According to DFT (r2SCAN), the (001) surface of TmTaO4 (P2/c) (ending in half a plane of O over O, from the bulk band edges) (remark: 4f levels left out) has a surface ionization energy of 8.05 eV.
At the DFT (r2SCAN) level, La2CuZnO6 (R-3) (remark: metallic, and in good metals electrons carry most of the heat) shows a longitudinal sound speed of 5.76 km/s, a transverse sound speed of 2.73 km/s, a mean sound speed of 3.07 km/s, a Debye temperature of 402 K and a minimum lattice thermal conductivity of 1.2 W/(m K).